{"formula": "ordered Hg0.4Mg0.6S0.8Se0.2", "sg": "R3m, No. 160", "case": "shear strain of +1.5% between the [11-20] and [0001] directions", "xc": "r2SCAN", "mean nearest-neighbour (NN) spacing [Å]": 2.487, "shortest Mg nearest-neighbour distance [Å]": 2.441, "longest Mg bond length in the first coordination shell [Å]": 2.540}
{"formula": "SrLa2MgIr", "sg": "P4/mmm", "xc": "r2SCAN", "position of the reflectivity dip [nm]": 650, "R at the reflectance dip [%]": 52}
{"formula": "LiZnRhF6", "sg": "P42nm, No. 102", "xc": "r2SCAN", "ab-plane effective electron mass [m₀]": 1.8, "effective electron mass in the c direction [m₀]": 14}
{"formula": "BaLu2Te4", "sg": "Pnma, No. 62", "xc": "r2SCAN+rVV10 with the gap of HSE06, with independent particles", "film extinction coefficient at 193 nm": 2.05, "film refractive index at 193 nm": 2.04}
{"formula": "BaSnS2", "sg": "Pm, No. 6", "xc": "PET-MAD-S 1.6 (machine-learned potential)", "lowest optical phonon frequency at Γ (imaginary shown as negative) [cm^-1]": 62.82, "Tr(κ_L)/3 at room temperature [W m-1 K-1]": 2.101, "isotopically pure lattice thermal conductivity κ_pure at room temperature, averaged over x, y and z [W m-1 K-1]": 2.126}
{"formula": "AgCuI2Br6", "sg": "P-1, No. 2", "xc": "HSE06", "size of the largest magnetic moment inside any copper atomic sphere [μB]": 0.52, "size of the largest magnetic moment inside any silver atomic sphere [μB]": 0.21, "size of the largest magnetic moment inside any iodine atomic sphere [μB]": 0.11}
{"formula": "YInGa2N4", "sg": "I-4, No. 82", "case": "-1.2% equibiaxial strain in (001)", "xc": "r2SCAN", "lattice strain Δd/d_0 of the (001) planes [%]": 1.899}
{"formula": "ZrIrSi2", "sg": "Cmcm, No. 63", "xc": "r2SCAN", "bare intraband plasma frequency ħω_p [eV]": 4.23, "unscreened plasma energy (minimum over polarisation directions) [eV]": 2.98, "lowest volume plasmon energy E_p [eV]": 20.00, "percentage of solar radiation absorbed by an opaque slab [%]": 42, "light transmittance τ_v of a 10 nm layer [%]": 28, "width of the energy range where the principal components of Re ε differ in sign [eV]": 0.00}
{"formula": "YScAl2", "sg": "Fm-3m", "xc": "r2SCAN", "imaginary dielectric function ε_2 (interband only) at 3 eV": 17, "imaginary dielectric function ε_2 (interband only) at 5 eV": 6.0}
{"formula": "LaY3Pd4O10", "sg": "Pm", "case": "-1.2% biaxial strain in the (001) plane", "xc": "PBEsol", "static relative permittivity": 18}
{"formula": "CaCuSF", "sg": "P4/nmm", "case": "Mn on Cu's site, in the growth that favours it most", "xc": "r2SCAN with HSE06 band edges", "defect formation energy of the 0 charge state for E_F at the valence band edge [eV]": 2.04, "defect formation energy of the -1 charge state for E_F at the valence band edge [eV]": 4.78, "defect formation energy of the -2 charge state for E_F at the valence band edge [eV]": 8.12}
{"formula": "Y4RhIr2", "sg": "R-3m, No. 166", "xc": "r2SCAN", "ω_p [eV]": 3.72, "root-mean-square Fermi velocity [×10⁵ m/s]": 5.23, "product of electrical resistivity ρ and carrier mean free path λ [×10⁻¹⁶ Ω m²]": 19.1, "lowest free-carrier plasma energy [eV]": 3.67, "largest principal plasma frequency [eV]": 3.75, "ρλ along the most favorable axis [×10⁻¹⁶ Ω m²]": 18.9}
{"formula": "Aurivillius Bi2NbO5F", "sg": "Pca21, No. 29", "xc": "r2SCAN", "energy above hull (E_hull) [meV per atom]": 0.0, "energy of cohesion [eV per atom]": 5.08, "ρ_calc [g/cm³]": 8.26, "E_form (SOC) [eV per atom]": -2.078}
{"formula": "TiFe2Ga", "sg": "P4/mmm, No. 123", "xc": "PET-OMat-S (machine-learned potential)", "incompressibility [GPa]": 148}
{"formula": "C9H10Br2O", "sg": "P-1, No. 2", "xc": "HSE06", "calculated minimum direct band gap [eV]": 4.10, "calculated E_gap with SO coupling [eV]": 4.02}
{"formula": "CsVOCl4", "sg": "C2, No. 5", "xc": "r2SCAN+rVV10", "energy above hull (E_hull) [meV per atom]": 0.0, "energy of cohesion [eV per atom]": 3.90, "ρ_calc [g/cm³]": 3.10}
{"formula": "Ni2Ge", "sg": "P-1", "xc": "r2SCAN", "imaginary dielectric function ε_2 (interband only) at 3 eV": 12, "imaginary dielectric function ε_2 (interband only) at 5 eV": 12}
{"formula": "NbSb3(PO4)6", "sg": "R3", "xc": "r2SCAN", "basal-plane hole effective mass [m₀]": 10, "effective mass of holes in the c direction [m₀]": 7.7}
{"formula": "Sc4Ru3Al", "sg": "R-3m, No. 166", "xc": "r2SCAN", "DOS at the Fermi level [per eV per atom]": 0.49}
{"formula": "Cs2CaMgAs2", "sg": "Ibam, No. 72", "xc": "r2SCAN+rVV10", "DOS effective mass m_d* of the conduction band [m₀]": 0.59, "300 K effective density of conduction-band states N_C [per cm³]": 1.1e+19, "energy difference between the first and second conduction bands [eV]": 0.25, "hole effective mass [m₀]": 1.9, "hole density-of-states effective mass [m₀]": 5.4, "N_V (300 K) [per cm³]": 3.2e+20}
{"formula": "MgGaSiN3", "sg": "Cc, No. 9", "case": "-1% equibiaxial strain in (001)", "xc": "PBEsol", "mean atomic volume [Å³ per atom]": 11}
{"formula": "IrCdTlH6", "sg": "P312, No. 149", "xc": "r2SCAN", "m_e* [m₀]": 0.45}
{"formula": "Hf2ReMn3", "sg": "R-3m, No. 166", "xc": "r2SCAN", "mean atomic volume [Å³ per atom]": 15}
{"formula": "ordered Cd0.125Mg0.875S0.75Se0.25", "sg": "P3m1, No. 156", "xc": "WC", "calculated E_g^dir [eV]": 2.224}